{"formula": "Ca3Ir4Sn13", "sg": "Pm-3n", "xc": "DFT-r2SCAN", "nearest-neighbour bond length d(Ir–Sn) [Å]": 2.67, "Sn–Sn nearest-neighbor distance [Å]": 2.97, "nearest-neighbour bond length d(Ca–Sn) [Å]": 3.43}